Simulation summary

Formula & Symmetry & System & Method & Sommerfeld coefficient [mJ/(mol K²)] \\
\hline
NbPt & #51 & +5.4% shear strain between [010] and [001] & PBEsol+DMFT & 4.272 \\
Hf$_2$TiCoV$_4$Ge$_4$ & #38 & at 15 GPa & PBEsol+DMFT & 17.60 \\
CoPS & Pmn21 & (010) surface, 4.4 Å film & PBEsol+DMFT & 8.553 \\
HfZrTa$_2$V$_4$Ge$_4$ & #107 & - & PBEsol+DMFT & 14.06 \\
Nb$_2$PdS$_4$ & #2 & - & PBEsol+DMFT & 9.373 \\
dinickel silicide (Ni$_2$Si) & #189 & - & PBEsol+DMFT & 2.787 \\
Co$_3$MgC & #221 & on the lattice of Co3ZnC & PBEsol+DMFT & 19.480 \\
BaNiPdP$_4$ & #119 & -1% uniaxial strain along [100] & PBEsol+DMFT & 5.495 \\
1T-TiSe2 & P-3m1 & -1.2% uniaxial strain along [1-100] & PBEsol+DMFT & 1.743 \\
Co2AgAl3 & P4/mmm & (110) surface, 4.0 Å film & PBEsol+DMFT & 12.702 \\
BaTiH$_4$ (11$\bar{2}$0) & #166 & 3.4 Å film & PBEsol+DMFT & 26.532 \\
BaSrRu$_2$O$_6$ & #44 & +0.75% uniaxial strain along [001] & PBEsol+DMFT & 70.71 \\